Simulation summary

At the r²SCAN+SOC level, an Au dopant on a Si site in orthorhombic MgCu2SiSe4 (space group No. 31) (1 in every 4 substituted) (remark: doubtful: it includes the strain energy of another functional's geometry) shows a substitution energy of 2.49 eV.
At the vdW-DF2 level, an Al dopant on a Ga site in orthorhombic Sr2Ni9Ga (space group No. 65) (1 in every 4 substituted) (remark: doubtful: it includes the strain energy of another functional's geometry) shows a substitution energy of -0.60 eV.
According to vdW-DF-C09, a K dopant on a Sr site in rhombohedral Sr2Pt3Sn (space group No. 166) (1 in every 8 substituted) has a substitution energy of 1.50 eV.
According to r2SCAN, a K dopant on a Ca site in monoclinic CaScAuSe3 (space group No. 11) (1 in every 4 substituted) has a substitution energy of 1.73 eV.
At the r2SCAN level, a Cu dopant on a Rh site in trigonal Mg6Rh2Pt (space group No. 164) (1 in every 8 substituted) shows a substitution energy of 1.35 eV.
According to HSE06, S substituting for P in In3P2O8 (space group I-43d) (1 in 8) (remark: doubtful: it includes the strain energy of another functional's geometry) has a substitution energy of 6.02 eV.
At the r2SCAN level, a Ga dopant on a Zn site (10-fold site) in monoclinic LuZn12 (space group No. 12) (1 in every 24 substituted) shows a substitution energy of 0.27 eV.
According to PBEsol, a Re dopant on a vanadium site in trigonal CV2 (space group No. 164) (1 in every 18 substituted) has a substitution energy of 0.34 eV.
According to r²SCAN+SOC, an As dopant on a Se site (site 2 of 3) in monoclinic NiV2Se6 (space group No. 12) (1 in every 18 substituted) (remark: doubtful: it includes the strain energy of another functional's geometry) has a substitution energy of 1.15 eV.
At the SevenNet-l3i5+D3(BJ) (machine-learned potential) level, a Hf dopant on a Sc site in monoclinic YScIn2N4 (space group No. 12) (1 in every 4 substituted) shows a substitution energy of -0.06 eV.
According to r2SCAN, an Al dopant on a Zn site in hexagonal KZnSb (space group No. 187) (1 in every 8 substituted) has a substitution energy of 0.87 eV.
According to LAK, a Cd dopant on a Si site (site 2 of 2) in 4H-SiC (1 in every 16 substituted) (remark: doubtful: it includes the strain energy of another functional's geometry) has a substitution energy of 6.17 eV.
At the rev-vdW-DF2 level, a Sc dopant on a Mo site in beta-MoB2 (1 in every 8 substituted) (remark: doubtful: it includes the strain energy of another functional's geometry) shows a substitution energy of -0.67 eV.
According to r2SCAN, a Pt dopant on a Sn site in rhombohedral SnSb2Te4 (space group No. 166) (1 in every 4 substituted) (remark: doubtful: it includes the strain energy of another functional's geometry) has a substitution energy of 1.16 eV.
At the r²SCAN+SOC level, an In dopant on a Zn site in tetragonal LaAu2Zn2 (space group No. 139) (1 in every 10 substituted) shows a substitution energy of -0.09 eV.
According to r²SCAN+SOC, a Ru dopant on a Mg site in tetragonal MgC2 (space group No. 136) (1 in every 16 substituted) has a substitution energy of 2.30 eV.
At the MACE-MPA-0+D3(BJ) (machine-learned potential) level, an I dopant on a Se site (site 2 of 2) in hexagonal ZrSe2 (space group No. 194) (1 in every 24 substituted) shows a substitution energy of -0.48 eV.
According to rVV10, a Hf dopant on a Ta site in 1T-TaS2 (space group No. 164) (1 in every 9 substituted) has a substitution energy of -1.42 eV.
At the PBEsol level, a Co dopant on a Ru site (8-fold site) in tetragonal Y3NbRu4 (space group No. 123) (1 in every 16 substituted) shows a substitution energy of 0.20 eV.
At the PBEsol level, a Co dopant on an Ir site (site 2 of 3) in orthorhombic La2Ir5B4 (space group No. 69) (1 in every 15 substituted) shows a substitution energy of 0.55 eV.
At the PBEsol level, a Sn dopant on a Se site in chalcopyrite CuAlSe2 (1 in every 16 substituted) shows a substitution energy of 2.86 eV.
At the GAM level, Ag substituting for Fe in FeCo8Ni (space group Pm) (1 in 4) (remark: doubtful: it includes the strain energy of another functional's geometry) shows a substitution energy of 1.48 eV.
According to MS-PBEl, a Sn dopant on an Ag site (site 1 of 2) in orthorhombic Ag3PSe4 (space group No. 31) (1 in every 12 substituted) (remark: doubtful: it includes the strain energy of another functional's geometry) has a substitution energy of 0.29 eV.
At the PBEsol level, a Te dopant on a S site (site 1 of 4) in monoclinic In3GaS4 (space group No. 10) (1 in every 16 substituted) (remark: doubtful: it relaxed to a cell whose proportions differ from the given one's by over 8%) shows a substitution energy of 0.94 eV.